According to DFT (PBE), NaAg$_2$TaO$_4$ (sodium silver tantalum oxide) (C2/c, monoclinic) has a cell volume (32 atoms) of 476.8 Å³ and a volume per atom of 14.90 Å³.
At the AM05 level, Sr$_2$Zn$_3$Ge (strontium zinc germanide) (Pmm2, orthorhombic) shows a cell volume of 146.9 Å³, a number of atoms in the cell of 6 and a volume per atom of 24.49 Å³.